Calculations on (C$_{6}$H$_{6}$O$_{2}$)(C$_{10}$H$_{2}$N$_{4}$) [P-1, #2] with r²SCAN+rVV10 yield an E$_{form}$ of 0.04 eV per atom.
With PBEsol, we obtain for ZrVMoN$_{3}$ [I4mm, #107] an E$_{form}$ of -1.09 eV per atom.
With HSE06, we obtain for Ti$_{2}$Ta$_{4}$CN$_{5}$ [P3m1, #156] an E$_{form}$ of -1.19 eV per atom.
Calculations on Au$_{2}$Cu$_{3}$NiGa$_{2}$ [Amm2, #38] with r2SCAN yield an E$_{form}$ of -0.07 eV per atom.
With optB86b-vdW, we obtain for Ca$_{2}$SnI$_{6}$ [C2/m, #12] (remark: doubtful: it includes the strain energy of another functional's geometry) an E$_{form}$ of -1.63 eV per atom.
Calculations on La$_{2}$Pt$_{2}$Au [P4/mbm, #127] with r2SCAN yield an E$_{form}$ of -1.13 eV per atom.
With r2SCAN, we obtain for PbGe$_{3}$Sn$_{8}$S$_{8}$Te$_{2}$Se$_{2}$ [Cm, #8] an E$_{form}$ of -0.33 eV per atom.
With HSE06, we obtain for AgCuCdSnSeS$_{3}$ [P1, #1] an E$_{form}$ of -0.48 eV per atom.